Pd₈Ta (#139) was studied in mBEEF, where its cell volume equals 266.3 Å³ and its number of atoms in the cell equals 18.

InCu (#221) was studied in DFT (r2SCAN), where its volume of the conventional unit cell equals 34.04 Å³ and its number of atoms in the cell equals 2.

IrRu₃Ca₂Si₄ (#132) was studied in DFT (r2SCAN), where its unit cell volume equals 336.2 Å³ and its number of atoms in the cell equals 20.

Within MS-B86bl, NbLiTe₂ (#194) is found to have a volume of the conventional unit cell of 181.9 Å³ and a number of atoms in the cell of 8.

Within PET-MAD-S 1.6 (machine-learned potential), bcc Ta is found to have a cell volume (2 atoms) of 36.25 Å³.

SnP₂O₆F₂ (#147) was studied in DFT (LDA), where its volume of the conventional unit cell equals 135.2 Å³ and its number of formula units Z equals 1.

Within hybrid DFT (HSE06), GaHg₂AgSe₂S₂ (#42) is found to have a cell volume V (32 atoms) of 816.2 Å³.

Within DFT (PBEsol), Pd is found to have a conventional cell volume of 58.41 Å³ and a number of atoms in the cell of 4.

Within hybrid DFT (HSE06), BiIn₃ZnTe₄ (#1) is found to have a unit cell volume of 320.6 Å³ and a number of atoms in the cell of 9.

Ni₂ZrSc (#225) was studied in SevenNet-l3i5 (machine-learned potential), where its unit cell volume (16 atoms) equals 262.7 Å³.

Within DFT (r2SCAN), LaCoAl5 (P4/mmm) is found to have a unit cell volume (7 atoms) of 129.2 Å³.

3R-MoSe₂ (#160) was studied in DFT (LDA), where its unit cell volume (hexagonal axes, 9 atoms) equals 175.2 Å³.

Within DFT (r2SCAN), CoPdW (#63) is found to have a unit cell volume of 159.9 Å³ and a number of atoms in the cell of 12.

LiNaO (#216) was studied in DFT (LDA), where its unit-cell volume (12 atoms) equals 130.2 Å³ and its volume per atom equals 10.85 Å³.

Ga₅InP₆ (#146) was studied in PET-MAD-S 1.6 (machine-learned potential), where its unit-cell volume (hexagonal axes) equals 759.3 Å³ and its number of formula units Z equals 3.

InTiZr₃ (#63) was studied in DFT (r2SCAN), where its unit cell volume equals 433.2 Å³ and its number of atoms in the cell equals 20.

Within DFT (r2SCAN), BaCa3Pt6Cu2 (R3m) is found to have a unit-cell volume (hexagonal axes) of 674.8 Å³ and a number of formula units Z of 3.

Within DFT (r2SCAN), NiLaBC (#129) is found to have a unit cell volume of 111.0 Å³ and a number of formula units Z of 2.

Pb₃CaS₄ (#221) was studied in DFT (r2SCAN), where its volume of the unit cell (Z = 1) equals 207.0 Å³.

Within vdW-DF-cx, SnGeTe₂ (#8) is found to have a volume of the unit cell of 239.1 Å³ and a number of atoms in the cell of 8.

half-Heusler NiYSb was studied in PET-OMAD-S (machine-learned potential), where its volume of the unit cell (Z = 4) equals 246.6 Å³ and its volume per atom equals 20.55 Å³.

cubic perovskite PaRbO₃ was studied in r²SCAN+rVV10, where its conventional cell volume (5 atoms) equals 83.40 Å³ and its volume per atom equals 16.68 Å³.

SnMnF₄ (#15) was studied in r²SCAN+U, where its conventional cell volume (24 atoms) equals 352.3 Å³.

LiNa₅Si₂O₇ (#1) was studied in DFT (r2SCAN), where its volume of the conventional unit cell equals 181.1 Å³, its number of atoms in the cell equals 15 and its volume per atom equals 12.07 Å³.